compound & symmetry & method & result \\
\hline
CuTiS2 & No. 164 & PBEsol & cell volume V (4 atoms) 58.44 Å³ \\
Ba3PbO5 & P4/ncc & r²SCAN+rVV10 & cell volume V 691.9 Å³; number of formula units Z 4 \\